Simulation summary

La<sub>6</sub>Ir<sub>3</sub>Ag (P2<sub>1</sub>/m) / DFT (r2SCAN) (remark: metallic, and in good metals electrons carry most of the heat) / bulk modulus divided by modulus of rigidity 3.43 / longitudinal acoustic velocity 2.91 km/s / transverse sound velocity 1.33 km/s / average sound speed v<sub>avg</sub> 1.50 km/s / θ<sub>D</sub> 143 K / minimum lattice thermal conductivity κ<sub>min</sub> 0.32 W m⁻¹ K⁻¹
TlAl<sub>3</sub>Te<sub>5</sub> (P2<sub>1</sub>) / hybrid DFT (HSE06) / computed energy gap 1.75 eV